First-principles data

crystal, symmetry, method, result
K2Hf(PO4)2, "P-3, no. 147", r2SCAN meta-GGA, energy above hull 0.0 meV/atom; cohesive energy 5.73 eV/atom; density 3.57 g/cm³; formation energy with spin-orbit coupling -2.839 eV/atom
Sr2Cu2ThSe5, "C2/m, no. 12", r2SCAN+rVV10, energy above hull 7 meV/atom; cohesive energy 4.82 eV/atom; density 6.26 g/cm³; formation energy with spin-orbit coupling -1.615 eV/atom
GeNb2O6, "C2/c, no. 15", r2SCAN meta-GGA, energy above hull 23 meV/atom; cohesive energy 6.28 eV/atom; density 5.17 g/cm³
C12H30N2O7, "R3, no. 146", r2SCAN+rVV10, energy above hull 198 meV/atom; cohesive energy 4.13 eV/atom; density 1.39 g/cm³
C10H16N2S4, "P-1, no. 2", r2SCAN+rVV10, energy above hull 144 meV/atom; cohesive energy 4.34 eV/atom; density 1.52 g/cm³
K6CdO4, "P6_3mc, no. 186", r2SCAN meta-GGA, energy above hull 0.0 meV/atom; cohesive energy 2.86 eV/atom; density 3.18 g/cm³
V(CO3)2 (vanadium(IV) carbonate), "C2/c, no. 15", r2SCAN+U, energy above hull 77 meV/atom; density 2.55 g/cm³
Sr4P2O, "Cmce, no. 64", r2SCAN+rVV10, energy above hull 0.0 meV/atom; cohesive energy 4.34 eV/atom; density 3.89 g/cm³